r2SCAN+rVV10 gives double perovskite BiCl$_{6}$Cs$_{2}$Cu(111) (No. 225) a valence band maximum below the vacuum level of 4.57 eV.
DFT-HSE06 predicts that La$_{3}$SbSe$_{6}$(021) (No. 36) (outermost layer 2 Se, subsurface La, from the bulk band edges) has a valence band maximum below the vacuum level of 5.71 eV.
r2SCAN+U predicts that Cs$_{2}$F$_{6}$KMo(110) (No. 225) (outermost layer 2 F, subsurface Cs$_{2}$KMoF$_{2}$, from the bulk band edges) has a valence band maximum below the vacuum level of 5.26 eV.
DFT-r2SCAN gives O$_{12}$Sc$_{6}$V(21$\bar{3}$1) (No. 148) a valence band maximum below the vacuum level of 6.47 eV.
DFT-HSE06 predicts that the (100) surface of ScAs3S6 (P21/m) (ending in As over 2 S, from the bulk band edges) has a valence band maximum below the vacuum level of 5.41 eV.
DFT-HSE06 predicts that BrF$_{3}$RbSb(001) (No. 2) (outermost layer Br, subsurface Sb, from the bulk band edges) has a valence band maximum below the vacuum level of 7.21 eV.
r2SCAN+U+rVV10 gives B$_{2}$F$_{8}$Fe(100) (No. 12) (outermost layer a half layer of F, subsurface B, a half layer of F and 2 F, from the bulk band edges) a valence band maximum below the vacuum level of 8.57 eV.
DFT-HSE06 predicts that the (11-20) surface of Ga3O3(PO4) (R3m) (ending in GaO over O, from the bulk band edges) has a valence band maximum below the vacuum level of 9.29 eV.
DFT-r2SCAN predicts that Ba$_{2}$O$_{7}$V$_{2}$(001) (No. 2) (outermost layer O, subsurface O and BaO$_{2}$, from the bulk band edges) has a valence band maximum below the vacuum level of 6.18 eV.
DFT-r2SCAN gives the (100) surface of Eu2PdH4 (Pnma) (ending in half a plane of Eu2H2 over Eu, 3 H, Pd, Pd, 3 H, Eu and Eu2H2, from the bulk band edges) (remark: The ionisation energy lies outside the usual range, so it may be wrong) a valence band maximum below the vacuum level of 1.74 eV.
DFT-r2SCAN gives the (001) surface of Al4GeO8 (C2/m) (ending in O over Al, from the bulk band edges) a valence band maximum below the vacuum level of 8.38 eV.
DFT-HSE06 gives Cs$_{2}$Cu$_{3}$F$_{12}$Zr(0001) (No. 166) (outermost layer Cs, subsurface 3 F, from the bulk band edges) a valence band maximum below the vacuum level of 8.02 eV.
DFT-r2SCAN predicts that ordered RuSe$_{0.5}$S$_{1.5}$(001) (No. 4) (outermost layer SeS, subsurface 2 Ru, from the bulk band edges) has a valence band maximum below the vacuum level of 5.32 eV.
DFT-HSE06 gives SSe$_{2}$Sr$_{3}$(001) (No. 71) (outermost layer Se, subsurface Sr, from the bulk band edges) a valence band maximum below the vacuum level of 5.37 eV.
DFT-HSE06 predicts that ordered Mg$_{0.25}$Cd$_{0.75}$S(110) (No. 215) (outermost layer Cd$_{2}$S$_{2}$, subsurface MgCdS$_{2}$, from the bulk band edges) has a valence band maximum below the vacuum level of 6.95 eV.
r2SCAN+D4 predicts that the (0001) surface of AlSiS (R-3m) has a valence band maximum below the vacuum level of 4.78 eV.